First-principles data

At the DD-RSH-CAM level, Li on Al's site in Li5AlO4 (Pbca) shows a transition level ε(1-/2-) measured from the VBM of 4.30 eV and a transition level ε(1-/2-) measured down from the CBM of 4.82 eV.
According to r²SCAN+U shifted to the HSE06 gap, wolframite-type FeVO4 (P2/c) has a threshold energy for direct absorption of 1 per micrometer of 3.01 eV, a computed E_onset − Eg of 0.21 eV, a threshold energy for direct absorption of 10 per micrometer of 3.05 eV, an optical absorption coefficient for vertical transitions at a wavelength of 589 nm of 0.00 per μm and a maximum theoretical PV efficiency for a 0.5-micrometer-thick absorber (direct absorption only) of 4.2 %.
According to r²SCAN+rVV10, orthorhombic MnSAt (Pmmn, #59) has a n(Mn 3d) per atom summed over filled states of 5.3, an EF-referenced center of mass of the occupied Mn 3d partial DOS of -3.39 eV, a n(S 3p) per atom summed over filled states of 4.8, an EF-referenced center of mass of the occupied S 3p partial DOS of -3.55 eV, a n(At 6p) per atom summed over filled states of 5.2 and an EF-referenced center of mass of the occupied At 6p partial DOS of -2.21 eV.
At the DFT (r2SCAN) level, zinc-blende boron arsenide (+1.6% [110] uniaxial strain) shows a lowest optical-branch frequency at the BZ center (negative for an imaginary mode) of 681.2 1/cm.
At the DFT (r2SCAN) level, orthorhombic Hf₂ZrPd₃ (Cmmm, #65) shows a plasma frequency of 4.53 eV, a square root of the mean-square Fermi velocity of 4.05 ×10⁵ m/s, a ρ·λ of 10.5 ×10⁻¹⁶ Ω m², an ωp,min of 3.69 eV, a largest principal value of ωp of 5.55 eV and a ρ × λ (best axis) of 7.18 ×10⁻¹⁶ Ω m².
At the PBE0 level, bromoform (CHBr₃) (P6₃, #173) (at a pressure of 2 GPa) shows a computed direct band gap of 5.744 eV.
According to r²SCAN+rVV10 with HSE06 band edges, I4̄2d ZnGeAs₂(110) grown on F4̄3m CdS(110) has a valence band offset ΔEv (positive if lower in CdS) of 1.45 eV and a conduction band offset ΔEc (positive if lower in CdS) of 0.36 eV.
At the DFT (r2SCAN) level, InSe3 (P1) (remark: signs depend on the cell's orientation) shows a nonlinear optical coefficient d12 of 22.1 pm/V, a nonlinear optical coefficient d13 of -20.6 pm/V, a nonlinear optical coefficient d14 of -14.0 pm/V and a nonlinear optical coefficient d16 of -2.93 pm/V.
According to r²SCAN+rVV10, Sr6Bi2P (P21/c) has a mean Bader charge on bismuth atoms of -2.19 e and a mean Bader charge on phosphorus atoms of -2.11 e.
At the r²SCAN+rVV10 level, monoclinic CsKTlCl₃ (P2₁/m, #11) shows a n(Tl 6p) per atom summed over filled states of 0.8, a n(Cl 3p) per atom summed over filled states of 5.7 and an occupied Cl 3p band center relative to the valence band maximum of -1.31 eV.
According to DFT (r2SCAN), orthorhombic HfZr₂P (Cmcm, #63) has a ΔHf of -0.87 eV atom⁻¹.
According to r²SCAN+U, hexagonal CsPuO₂(CO₃) (P6₃/mmc, #194) has a ΔHf of -2.50 eV atom⁻¹.
At the DFT (r2SCAN) level, Y4IrAg (F-43m) shows a volume of 25.7 Å³/atom.
According to DFT (r2SCAN), trigonal CrMnSb₂ (P3̄m1, #164) has a reflectivity (450 nm) of 45 %, a reflectivity (550 nm) of 45 %, a reflectivity (633 nm) of 45 % and a reflectivity (650 nm) of 46 %.
According to r²SCAN+rVV10, Pm3̄m HfRu(100) on I222 Ag₂BaSnS₄(001), coincidence cell 3 (remark: this method failed a lab check: work of separation) has an ideal work of separation (W_sep) of 2.62 J/m^2.
According to r²SCAN+rVV10, Pnma PtSi(011) on P6₃mc CdSe(101̄0) (remark: this method failed a lab check: work of separation) has an ideal work of separation (W_sep) of 0.889 J/m^2.